Computed values

Within EAM (force field), face-centered cubic Ta is found to have a unit cell volume (4 atoms) of 73.30 Å³ and a volume per atom of 18.32 Å³.